DFT results

DFT (r2SCAN) run on BaCuGe3 (No. 107) finished: unit cell volume (Z = 2) = 211.9 Å³
DFT (r2SCAN) run on ordered AlP0.2As0.4Sb0.4 (No. 160) finished: unit cell volume (hexagonal axes, 30 atoms) = 747.0 Å³
DFT (r2SCAN) run on Y3Pd4Zn7 (No. 12) finished: unit cell volume (Z = 2) = 494.8 Å³, volume per atom = 17.67 Å³
r²SCAN+rVV10 run on BiInSnGeTe6 (No. 146) finished: unit cell volume (hexagonal axes, Z = 3) = 1014 Å³, volume per atom = 33.80 Å³
CHGNet 0.3.0 (machine-learned potential) run on WMoO6 (Amm2) finished: unit cell volume = 233.1 Å³, number of formula units Z = 2
r²SCAN+U run on KMo2(PO4)3 (Pbcn) finished: unit cell volume = 956.9 Å³, number of formula units Z = 4
PET-OMat-S (machine-learned potential) run on NbMo3 (No. 65) finished: unit cell volume = 130.9 Å³, number of formula units Z = 2
SevenNet-l3i5 (machine-learned potential) run on rhombohedral Al4C3 (No. 166) finished: unit cell volume (hexagonal axes) = 244.8 Å³, number of atoms in the cell = 21
DFT (r2SCAN) run on SrMgLa2 (No. 225) finished: unit cell volume (16 atoms) = 592.3 Å³
GFN1-xTB (tight binding) run on WS2 (No. 194) finished: unit cell volume (Z = 2) = 102.5 Å³, volume per atom = 17.08 Å³
r²SCAN+rVV10 run on Li2F (No. 166) finished: unit cell volume (hexagonal axes) = 105.5 Å³, number of formula units Z = 3, volume per atom = 11.72 Å³
DFT (r2SCAN) run on LiCaP (P-62m) finished: unit cell volume = 174.8 Å³, number of atoms in the cell = 9
EAM (force field) run on AgAl5 (No. 47) finished: unit cell volume (Z = 1) = 99.96 Å³
hybrid DFT (HSE06) run on CaNiIn2 (No. 63) finished: unit cell volume (Z = 4) = 342.8 Å³
DFT (r2SCAN) run on CaPt3Al2 (No. 191) finished: unit cell volume (Z = 1) = 105.7 Å³
r²SCAN+SOC run on Sr3Ga2SnGe (No. 44) finished: unit cell volume = 409.0 Å³, number of formula units Z = 2